Simulation summary

formula & space group & system & method & remark & result \\
\hline
Sr2IrPdAl4 & Amm2 & - & DFT-r2SCAN & - & bandwidth of hyperbolic dispersion 0.00 eV; interband ε$_{2}$ averaged over 800–2500 nm 31 \\
C$_{10}$H$_{22}$Cl$_{6}$Ga$_{2}$Se$_{2}$ & P$\bar{1}$ & - & r²SCAN+rVV10 & - & Pugh's ductility index (B/G) 2.13; longitudinal wave velocity 2.93 km s⁻¹; transverse wave speed c$_{T}$ 1.58 km s⁻¹; average speed of sound 1.76 km s⁻¹; T$_{Debye}$ 228 K; minimum phonon thermal conductivity 0.64 W m-1 K-1 \\
F-43m YNiSb(110) on Pnma NdScO3(100) & - & - & r²SCAN+rVV10 & - & work of separation 1.20 J m-2; minimum interfacial distance 2.05 Å; interface dipole potential step ΔV 0.46 eV \\
Ca$_{6}$PdSb$_{2}$Au$_{3}$ & Immm & - & MACE-MPA-0 (machine-learned potential) & - & bulk modulus B$_{0}$ 42 GPa \\
Ba3Sr3Ca & C2/m & - & DFT-r2SCAN & - & 5p-projected electron count per Ba site in the occupied bands 6.0; E$_{F}$-referenced center of mass of the occupied Ba 5p partial DOS -14.78 eV \\
Al$_{7}$Sr$_{6}$O$_{16}$F & I$\bar{4}$2d & F vacancy defect, under the most favorable growth conditions for the defect & r²SCAN with HSE06 band edges & further charges may be stable & defect formation energy of the +1 charge state for E$_{F}$ at the valence band edge -4.93 eV; defect formation energy of the 0 charge state for E$_{F}$ at the valence band edge 0.24 eV \\
Zn$_{3}$Ti$_{2}$O$_{7}$ (zinc titanium oxide) & Cmc2$_{1}$ & free holes & HSE06 with spin–orbit coupling & - & S (900 K, doping 1e+18 cm⁻³) 896 μV K⁻¹; S (900 K, doping 1e+19 cm⁻³) 697 μV K⁻¹; S (900 K, doping 1e+20 cm⁻³) 499 μV K⁻¹; S (900 K, doping 1e+21 cm⁻³) 304 μV K⁻¹ \\
F$\bar{4}$3m HfPdSn(110)/I$\bar{4}$2d CuGaS$_{2}$(110) interface & - & - & r²SCAN+rVV10 with HSE06 band edges & - & valence band offset ΔE$_{v}$ (positive if lower in CuGaS$_{2}$) 0.923 eV; conduction band offset ΔE$_{c}$ (positive if lower in CuGaS$_{2}$) -0.680 eV \\